Calculated properties

Sc3PbTe6 in R-3 by r²SCAN => unit cell volume (hexagonal axes) 1024 Å³, number of formula units Z 3, volume per atom 34.12 Å³
GaPOTeSe2 in P1 by HSE => cell volume 159.0 Å³, number of atoms in the cell 6, volume per atom 26.49 Å³
HgMg2Ra3 in P4/mmm by GGA-PBEsol => volume of the unit cell (6 atoms) 243.1 Å³
HfZrPtS6 in Cm by r2SCAN+rVV10 => conventional cell volume 384.8 Å³, number of formula units Z 2
AlGaInP3 in P3m1 by GGA-PBEsol => volume of the conventional unit cell (Z = 2) 263.1 Å³
PtHfSSe3 in P3m1 by optB88-vdW => unit cell volume (Z = 1) 141.7 Å³
K4LaNp3O12 in Im-3m by r²SCAN => volume of the conventional unit cell (Z = 2) 648.4 Å³
ScAgS2 in I-42d by WC => conventional cell volume (Z = 4) 372.1 Å³
SrCu2SiS4 in I-42m by r²SCAN => unit cell volume (Z = 2) 315.8 Å³, volume per atom 19.74 Å³
Sb in Cmmm by r²SCAN => cell volume V (2 atoms) 58.80 Å³
TiNb2As2Te2 in P-3m1 by r2SCAN+rVV10 => unit cell volume 151.8 Å³, number of formula units Z 1
Ge3Si3N8 in Pm by PET-MAD-S 1.6 (machine-learned potential) => unit cell volume 158.4 Å³, number of formula units Z 1